DFT results

[DFT-PBEsol] InGa2Al3P6 (P3m1), neutral P vacancy (next to 3 Al and 1 Ga), 48-atom cell (remark: doubtful: the moment doesn't fit the electron count, so bands are partly filled on this k-mesh): net spin moment of the cell = 0.778 μB, largest spin moment on one atom = 0.061 μB
[r2SCAN+rVV10] amorphous Al0.56Hf0.33Si0.11O0.688N0.688 (remark: a learned potential made the glass; this method failed its lab check; its conductivities tend to be low): Allen-Feldman thermal conductivity (600 K) = 1.07 W/(m K)
[r2SCAN+rVV10] hexagonal Ti(10-10) on a tetragonal MgF2(100) substrate (remark: this method failed a lab check: work of separation): work of separation = 1.45 J/m²
[DFT-r2SCAN] ScRu3Sn2 (No. 164): shear modulus = 102 GPa, Young's modulus = 260 GPa, Poisson ratio = 0.27, density = 9.97 g/cm³, hydrostatic bulk modulus = 190 GPa, universal anisotropy index = 0.02
[r2SCAN+U] K2RaMnV2O8 (P-3m1): computed least direct gap = 3.14 eV, computed band gap with spin-orbit coupling = 3.00 eV
[r2SCAN+SOC] Rb2Cu2PdBr6 (No. 12): valence spin splitting = 0.00 meV, valence spin splitting coefficient α = 0.00 eV Å, conduction spin splitting = 0.00 meV, conduction spin splitting coefficient α = 0.00 eV Å
[DFT-r2SCAN] Pu2C3-type Yb2C3: mean interband ε2 from 800 to 2500 nm = 28
[r2SCAN+SOC] Ga3In2Bi5 (No. 119), (100) plane strained biaxially by +2.4%: computed band gap = 0.0 eV